Simulation summary

Co3Fe5(100) slab (space group Im-3m) by DFT (r2SCAN) -> E_surf 2.9 J m⁻²